Simulation summary

Crystal & Case & Method & Binding energy of an extra carbon atom to the host lattice [eV] & ΔV_rel(C_i) [Å³] & ΔM_tot of the cell on adding one C atom [Bohr magnetons] \\
\hline
α-MgPd3 & C_i & DFT (r2SCAN) & -0.20 & 9.1 & 0.00 \\